DFT results

## schafarzikite-type ZnSb2O4, Zn-on-Sb antisite (Zn_Sb)
hybrid DFT (HSE06) results
remark: further charges may be stable
charge-state transition level (+/-) referenced to the VBM: 0.84 eV
charge-state transition level (+/-) under the CBM: 2.79 eV

## Cd2MgS3 (Imm2), In substituting for Cd (In_Cd)
DD-RSH-CAM results
remark: further charges may be stable
charge-state transition level (+/0) referenced to the VBM: 3.46 eV
charge-state transition level (+/0) under the CBM: 0.05 eV

## NaCsTe (P4/nmm), Fe substituting for Na (Fe_Na)
hybrid DFT (HSE06) results
charge-state transition level (+/0) referenced to the VBM: 2.10 eV
charge-state transition level (+/0) under the CBM: 0.79 eV

## PdDy2BaO5 (P4/mbm), Pd vacancy (V_Pd)
r2SCAN with HSE06 band edges results
remark: further charges may be stable; 4f levels left out
charge-state transition level (2+/0) referenced to the VBM: 0.50 eV
charge-state transition level (2+/0) under the CBM: 3.38 eV
charge-state transition level (0/-) referenced to the VBM: 0.78 eV
charge-state transition level (0/-) under the CBM: 3.11 eV
charge-state transition level (-/2-) referenced to the VBM: 0.81 eV
charge-state transition level (-/2-) under the CBM: 3.08 eV

## diamond cubic Si (Fd-3m), Pt–S complex (Pt_Si–S_Si)
DFT (r2SCAN) results
charge-state transition level (2+/+) referenced to the VBM: 0.13 eV
charge-state transition level (+/0) referenced to the VBM: 0.49 eV
charge-state transition level (0/2-) referenced to the VBM: 0.85 eV

## Mg3TeSe2 (Cc), vanadium substituting for Mg, Wyckoff position 4a (0.03, 0.41, 0.02)
r2SCAN+rVV10 with HSE06 band edges results
charge-state transition level (+/0) referenced to the VBM: 1.55 eV
charge-state transition level (+/0) under the CBM: 1.70 eV
charge-state transition level (0/-) referenced to the VBM: 3.20 eV
charge-state transition level (0/-) under the CBM: 0.05 eV

## Rb4ThMo4O16 (C2/c), O vacancy, site 8f at 0.18 0.29 0.08
r2SCAN with HSE06 band edges results
remark: further charges may be stable
charge-state transition level (2+/+) referenced to the VBM: 3.10 eV
charge-state transition level (2+/+) under the CBM: 2.04 eV
charge-state transition level (+/0) referenced to the VBM: 4.14 eV

## Sr4RhTaO8 (Cmmm), Li on Sr's site, site 4j at 0 0.15 0.5
r2SCAN with HSE06 band edges results
remark: further charges may be stable
charge-state transition level (0/-) referenced to the VBM: 0.69 eV
charge-state transition level (0/-) under the CBM: 2.81 eV

## SiN2 (Pa-3), S on N's site
r2SCAN with HSE06 band edges results
charge-state transition level (+/0) referenced to the VBM: 4.37 eV
charge-state transition level (+/0) under the CBM: 2.36 eV
charge-state transition level (0/-) referenced to the VBM: 4.42 eV
charge-state transition level (0/-) under the CBM: 2.31 eV

## ordered Hf0.5Zr0.5O2 (Cmmm), Cu substituting for Hf (Cu_Hf)
hybrid DFT (HSE06) results
charge-state transition level (+/-) referenced to the VBM: 0.70 eV
charge-state transition level (+/-) under the CBM: 4.61 eV
charge-state transition level (-/2-) referenced to the VBM: 1.22 eV
charge-state transition level (-/2-) under the CBM: 4.08 eV
charge-state transition level (2-/3-) referenced to the VBM: 3.67 eV
charge-state transition level (2-/3-) under the CBM: 1.64 eV

## InYF6 (Fm-3m), Mg substituting for In (Mg_In)
r2SCAN with HSE06 band edges results
remark: further charges may be stable
charge-state transition level (0/-) referenced to the VBM: 3.17 eV
charge-state transition level (0/-) under the CBM: 5.12 eV

## hexagonal La2O3 (P-3m1), Ge–Zr complex (Ge_La–Zr_La)
PBE0 results
remark: Ge_La–Zr_La(0) has rearranged away from the named sites; the host may rearrange around Ge_La–Zr_La(0)
charge-state transition level (2+/0) referenced to the VBM: 3.66 eV
charge-state transition level (0/2-) referenced to the VBM: 4.75 eV